Simulation summary

According to r2SCAN, Hf2CTe (P63/mmc) has an electric field gradient Vzz at Te of 14.0 ×10²¹ V/m² and an EFG asymmetry (Te) of 0.00.